1. HoMoO4Br (P-1, no. 2): DFT (r2SCAN) C45 1.6 GPa, C46 2.6 GPa, C56 3.8 GPa
2. trigonal Ge2Sb2Te5(0001)/hexagonal CdSe(10-10): r²SCAN+rVV10 work of separation W_sep 0.35 J/m^2, shortest interfacial contact distance 3.16 angstrom, interfacial dipole energy -0.69 eV
3. Na3IF2 (P-3m1, no. 164): hybrid DFT (HSE06) E_form -2.17 eV per atom
4. ZrPtIn (P-62m): SOGGA E_form -0.83 eV per atom